Calculated properties

Compound & Symmetry & Case & Functional & Remark & Result \\
\hline
PaCoAl & P-62m & - & DFT-r2SCAN & - & Pa 6d PDOS per atom integrated over occupied states 3.4; occupied Pa 6d band center relative to the Fermi level -2.77 eV; Pa 5f PDOS per atom integrated over occupied states 1.6; occupied Pa 5f band center relative to the Fermi level -1.31 eV; Co 3d PDOS per atom integrated over occupied states 7.8; occupied Co 3d band center relative to the Fermi level -1.95 eV \\
R-3c IrF3(10-11) on Fm-3m SrTe(100) & - & - & r²SCAN+rVV10 with HSE06 band edges & - & valence band discontinuity ΔE$_v$ (positive if higher in IrF$_3$) -1.22 eV; conduction band discontinuity ΔE$_c$ (positive if higher in IrF$_3$) -0.190 eV \\
Ta$_3$V$_2$CN$_4$ & P3m1, trigonal & - & DFT-r2SCAN & - & resistivity ρ at 300 K 32 μΩ-cm \\
HfTiCSb & P6$_3$mc, hexagonal & - & DFT-r2SCAN & - & absolute value of the nuclear quadrupole coupling constant of titanium 6.32 MHz; highest-frequency Ti NQR line 1.35 MHz; electric field gradient V$_{zz}$ at C 0.14 ×10²¹ V/m²; asymmetry parameter of the electric field gradient at C 0.00; electric field gradient V$_{zz}$ at Sb -21.0 ×10²¹ V/m²; asymmetry parameter of the electric field gradient at Sb 0.00 \\
I4$_1$md TaP(103) on I4$_1$md NbP(103) & - & - & r²SCAN+rVV10 & - & separation work 2.68 J m⁻²; minimum interfacial distance 2.54 angstrom; contact potential difference V$_{CPD}$ -0.0182 eV \\
LuHf3Be4Ge3Si & P-6m2 & - & phonons alone in r²SCAN, at 300 K & - & electron λ$_{mfp}$ (300 K, r2SCAN) 13.6 nm \\
ErCoIn$_5$ & P4/mmm, tetragonal & - & DFT-r2SCAN & - & average imaginary part of the interband relative permittivity (800–2500 nm) 31 \\
V$_4$NiGaC$_2$ & P$\bar{6}$m2, hexagonal & - & HSE12s & - & volume 11 A^3/atom \\
C$_{10}$H$_9$BrN$_4$OS & P$\bar{1}$, triclinic & - & DFT-HSE06 & - & calculated smallest direct band-gap energy E$_g$,dir 3.27 eV; calculated band gap including spin-orbit coupling 3.19 eV \\
MgFeAg2 & Cmcm & - & DFT-r2SCAN & - & ΔE$_f$ -0.1 eV atom⁻¹ \\
RbInTe2 & I4/mcm & - & r²SCAN+rVV10 & - & energy separation between the two highest valence bands 0.00 eV \\
Ca$_2$Br$_3$Cl & C2/m, monoclinic & - & r²SCAN+rVV10 & - & exfoliation energy 9.7 meV Å⁻²; per-atom exfoliation energy 49 meV per atom; monolayer ionization potential 8.03 eV; monolayer electron affinity χ 2.39 eV; vertical distance between the top and bottom atoms of a layer 3.40 angstrom \\
CoMn$_8$ & I4/mmm, tetragonal & keeping the CoNi$_8$ lattice & DFT-PBEsol & - & wavenumber of the lowest-lying optical phonon at the Brillouin zone centre (negative if imaginary) 119.9 cm^-1 \\
CTe$_2$ & P4$_2$/mnm, tetragonal & - & HSE12s & doubtful & harmonic mean of the directional hole effective masses 0.743 m_0 \\
Ca$_5$(BO$_3$)$_3$F & Cm, monoclinic & n-type carriers & r²SCAN with spin–orbit coupling & - & thermoelectric power at room temperature and a carrier density of 1e+18 cm⁻³ -429 μV K⁻¹; thermoelectric power at room temperature and a carrier density of 1e+19 cm⁻³ -236 μV K⁻¹; thermoelectric power at room temperature and a carrier density of 1e+20 cm⁻³ -82 μV K⁻¹; thermoelectric power at room temperature and a carrier density of 1e+21 cm⁻³ -16 μV K⁻¹ \\
CaLaPtCu & F$\bar{4}$3m, cubic & - & DFT-r2SCAN & - & La 5d PDOS per atom integrated over occupied states 2.6; occupied La 5d band center relative to the Fermi level -2.32 eV; La 4f PDOS per atom integrated over occupied states 0.2; occupied La 4f band center relative to the Fermi level -2.28 eV; Pt 5d PDOS per atom integrated over occupied states 9.1; occupied Pt 5d band center relative to the Fermi level -3.15 eV \\
Y5Sc4Ir4 & I4/m & - & DFT-r2SCAN & - & volume-specific absorption cross-section σ$_{abs}$/V of a small sphere in H₂O (400–700 nm) 15 μm²/μm³; volume-specific absorption cross-section σ$_{abs}$/V of a small sphere in H₂O (700–1350 nm) 6.1 μm²/μm³ \\
trigonal Se & P3121 & interstitial Cu & r²SCAN+rVV10 with HSE06 band edges & - & unpaired electron count at charge +1 0.00; unpaired electron count at charge 0 1; unpaired electron count at charge -1 0.00; unpaired electron count at charge -3 0.00 \\
α-quartz GeO$_2$ & P3$_1$21, trigonal & n-type carriers & PBEsol on HSE06 bands & - & total density-of-states effective mass at room temperature 0.42 m_0; effective density of states N$_{eff}$ at room temperature 0.68 ×10¹⁹ per cm³; modeled Seebeck coefficient at a carrier concentration of 1 × 10¹⁸ cm⁻³ and 300 K -340 μV K⁻¹; calculated maximum power factor S²σ at room temperature 3.0 μW/(cm K²); electronic part of the relative permittivity (ε$_{el}$) 2.80; total dielectric constant (electronic + ionic) 6.0 \\
Ti6GaC3 & P21/m & - & DFT-r2SCAN & - & magnetic polarization J 0.039 T; spin polarization ratio at the Fermi level 8 % \\
FrTlNiF6 & Imma & - & r²SCAN+U & - & net spin moment 0.0 μ_B/atom \\
MgGa2Te4 & R-3m & - & r²SCAN+rVV10 & - & compression modulus 30 GPa \\
C$_{22}$H$_{30}$MnN$_{12}$O$_8$ & P$\bar{1}$, triclinic & - & r²SCAN+rVV10 shifted to the HSE06 gap & - & lowest photon energy with direct absorption coefficient α$_{dir}$ ≥ 1 μm⁻¹ 3.97 eV; calculated optical absorption onset relative to E$_g$ 0.41 eV; lowest photon energy with direct absorption coefficient α$_{dir}$ ≥ 10 μm⁻¹ 5.36 eV; direct absorption coefficient at 589 nm 0.00 per μm; ideal solar cell efficiency for a 0.5 μm thick absorber with direct absorption only 0.2 % \\
OsBeSi & I4mm, tetragonal & - & DFT-r2SCAN & - & electron band mass 0.54 m_0 \\